Simulation summary

We ran r²SCAN + spin-orbit coupling on electrons in SrSnTa2O7 (space group I-4m2) (remark: The undoped crystal's own electrons and holes change the coefficient by 10 μV/K or more up to 10¹⁹ per cm³ at 900 K, and the second set's often at heavier doping and lower temperature too. Those values hang on the gap, and on giving electrons and holes the same relaxation time. r2SCAN usually makes a gap too narrow. HSE06 gives these bands a gap of 1.33 eV) and found that its Seebeck coefficient α for a doping density of 1e+18/cm³ at 300 K is -473 μV/K, its Seebeck coefficient α for a doping density of 1e+19/cm³ at 300 K is -276 μV/K, its Seebeck coefficient α for a doping density of 1e+20/cm³ at 300 K is -98 μV/K and its Seebeck coefficient α for a doping density of 1e+21/cm³ at 300 K is -19 μV/K. When D03 V<sub>3</sub>Al is calculated with r²SCAN shifted to the HSE06 gap, the α<sub>dir</sub>(589 nm) is 84 per μm and the photovoltaic efficiency limit of a 0.5 μm film from direct optical transitions is 28.9 %. When the v<sub>Ge</sub>–H<sub>i</sub> center in rutile GeO<sub>2</sub> (space group P4<sub>2</sub>/mnm, No. 136) is calculated with HSE06 (remark: v_Ge–H_i can rearrange into a lower defect), the (2−/3−) charge transition level above the VBM is 1.71 eV and the (2−/3−) charge transition level below the CBM is 2.03 eV. When tetragonal Mg<sub>4</sub>AuIn<sub>2</sub> (space group I4/mmm, No. 139) is calculated with r²SCAN, the gold 5d occupation number per atom is 9.8, the Au 5d-band center vs. E<sub>F</sub> (occupied states) is -5.31 eV, the indium 5s occupation number per atom is 1.5, the In 5s-band center vs. E<sub>F</sub> (occupied states) is -5.48 eV, the indium 5p occupation number per atom is 2.9 and the In 5p-band center vs. E<sub>F</sub> (occupied states) is -2.93 eV. We ran r²SCAN+SOC on HfZr3B4 (space group Cm) and found that its mean atomic volume is 13 Å^3/atom. When rhombohedral DyOF is calculated with HSE06 (remark: 4f levels left out), the calculated energy band gap is 6.7 eV. When monoclinic Cs<sub>2</sub>Sr<sub>3</sub>Cl<sub>8</sub> (space group C2/m, No. 12) is calculated with r²SCAN+rVV10, the calculated energy band gap is 5.7 eV. When orthorhombic NiRuIr (space group Ama2, No. 40) is calculated with r²SCAN, the density of states at the Fermi level with spin-orbit coupling is 1.21 per eV per atom and the cohesive energy per atom with spin-orbit coupling (SOC) is 5.66 eV/atom.